Compound  Theory  ΔE_mix (unstrained binary reference) [meV per cation]
Si-doped Al₄₆Ga₂N₄₈ under +1.5% strain  HSE (32% exact exchange)  3